Task: estimate the DFT-PBE result for t-hafnia (remark: doubtful).
Answer: n$_{e}$ − n$_{o}$ -0.121